Computed values

Task: estimate the r²SCAN result for monoclinic HgHf2I2Br2 (space group C2/m).
Answer: lowest ω_opt(Γ) (< 0 if imaginary) 13.12 cm⁻¹

Q: What does r2SCAN with HSE06 band edges give for a Sb vacancy defect in rhombohedral Au3SbS3 (space group R3c)?
A: The (2-/-) double acceptor level above the valence band is 1.32 eV, the (2-/-) double acceptor level below the conduction band is 0.69 eV, the (3-/2-) triple acceptor level above the valence band is 1.36 eV and the (3-/2-) triple acceptor level below the conduction band is 0.64 eV.

Q: What does r²SCAN give for CaSm4CdNi2O12 (space group P-1)?
A: The formation energy per atom is -2.6 eV atom⁻¹.

Q: What does r²SCAN give for tetragonal ordered NaGa0.5Al0.5O2 (space group I-4)?
A: The shear modulus is 37 GPa and the tensile modulus is 96 GPa.

Task: estimate the r2SCAN+U result for Mn6O11F (space group Cm).
Answer: formation energy relative to the convex hull 30 meV/atom and ρ 5.08 g/cm3

Task: estimate the DD-RSH-CAM result for a substitutional Nb impurity at the Ti site in RTP (RbTiO5P) (4a site at (0.13, 0.5, 0.57)) (remark: further charges may be stable).
Answer: (0/+) donor level above the valence band 4.70 eV

Task: estimate the r²SCAN result for Ba2Ta2O7 (space group C2/m).
Answer: elastic constant C46 15.1 GPa

Q: What does r²SCAN give for trigonal Zn2CaP2 (space group P-3m1)?
A: The ρ is 4.07 g/cm3, the ΔE vs. competing phases is -104 meV/atom and the atomisation energy per atom is 3.21 eV atom⁻¹.

Q: What does r²SCAN give for Ra4Ni3CoS8 (space group Amm2)?
A: The radium 6d density of states at the Fermi energy per eV per radium atom is 0.063, the nickel 3d density of states at the Fermi energy per eV per nickel atom is 0.85, the cobalt 3d density of states at the Fermi energy per eV per cobalt atom is 0.27 and the sulfur 3p density of states at the Fermi energy per eV per sulfur atom is 0.12.

Q: What does r2SCAN with spin–orbit coupling give for orthorhombic ordered Rb1.5Li0.5S (space group Ibam)?
A: The valence-band spin splitting is 0.00 meV, the valence-band spin-splitting constant is 0.00 eV Å, the magnitude of the conduction-band spin splitting is 0.00 meV and the k-linear conduction-band spin-splitting coefficient is 0.00 eV Å.

Q: What does HSE06 give for Ge substituting for Si (site 1 of 2) in CaLaAgSi3 (space group Fmmm) (1 in 12)?
A: The near-Fermi-level density of states (DOS, window half-width ≈ 0.4 eV) is 0.310 states/eV per atom.

Task: estimate the r²SCAN result for amorphous B14Ni12Si23Zr51 (remark: a learned potential made the glass).
Answer: mass density 6.017 g/cm3 and per-atom formation energy -0.516 eV atom⁻¹

Task: estimate the r²SCAN result for tau-Co20Ti3B6.
Answer: plasma frequency ωp 2.46 eV, rms band velocity at the Fermi level 2.06 ×10⁵ m/s, ρλ 21.3 ×10⁻¹⁶ Ω m² and current spin polarisation P 81 %

Task: estimate the r²SCAN result for orthorhombic Mn3As (space group Cmcm).
Answer: atomic volume 15 A^3/atom

Task: estimate the r2SCAN shifted to the HSE06 gap result for tetragonal Ag2BaS2 (space group I4/mmm).
Answer: theoretical optical absorption onset relative to Eg 0.15 eV, absorption threshold for vertical transitions at α = 10 μm⁻¹ 2.82 eV, optical absorption coefficient for vertical transitions at a wavelength of 589 nm 1.7 per μm and η_max of an ideal 0.5 μm thick solar cell (direct transitions only) 19.4 %

Task: estimate the mBEEF result for trigonal Ta3Si5C8 (space group P3m1).
Answer: near-Fermi-level density of states (DOS, window half-width ≈ 0.4 eV) 0.291 states/eV per atom

Task: estimate the HSE06 with spin-orbit coupling result for trigonal BiMgK3CN2 (space group P3m1).
Answer: CBM spin splitting (HSE06) 0.000 meV, energy gap Eg from the HSE06 hybrid functional with spin–orbit interaction 0.52 eV, VB-edge spin splitting Δv from HSE06 0.000 meV, HSE06 linear spin-splitting constant α_VBM 0.00 eV Å, CBM k-linear spin-splitting strength (HSE06+SOC) 0.04 eV Å and difference between the minimum direct gap and the fundamental gap (HSE06+SOC) 0.05 eV

Task: estimate the r²SCAN result for cubic GaSb (space group Pa-3) (+0.8% equibiaxial strain in (111)).
Answer: near-Fermi-level density of states (DOS, window half-width ≈ 0.4 eV) 0.135 states/eV per atom, ΔE vs. the undeformed cell 1.098 meV/atom and average in-plane normal stress (+ tensile, − compressive) 0.878 GPa

Q: What does WC give for Ta2NbAu (space group P4/mmm)?
A: The near-Fermi-level density of states (DOS, window half-width ≈ 0.4 eV) is 0.877 states/eV per atom.

Q: What does HSE06 give for tetragonal LiNaTeO4 (space group I-4) (+1.6% strain applied along the [110] axis)?
A: The lowest ω_opt(Γ) (< 0 if imaginary) is 142.5 cm⁻¹.

Q: What does r2SCAN+U give for monoclinic NiSrSi2O6 (space group C2/c)?
A: The elastic constant C44 is 68.2 GPa, the elastic constant C55 is 68.7 GPa, the elastic constant C66 is 76.5 GPa, the elastic constant C15 is 11.2 GPa, the elastic constant C25 is -1.4 GPa and the elastic constant C35 is 20.0 GPa.

Q: What does r²SCAN give for monoclinic Pt2B (space group P21/c)?
A: The absorption cross section per unit volume of a small sphere in water from 400 to 700 nm is 19 μm²/μm³ and the absorption cross section per unit volume of a small sphere in water from 700 to 1350 nm is 5.0 μm²/μm³.

Task: estimate the r²SCAN result for monoclinic Ga3CoY2 (space group Cm).
Answer: closest Co–Ga contact distance 2.47 Å, shortest Ga–Ga bond length 2.61 Å and closest Y–Co contact distance 2.94 Å

Task: estimate the r²SCAN result for rhombohedral RhNa2TeO6 (space group R3).
Answer: energy offset ΔE to the next same-spin valence band 0.01 eV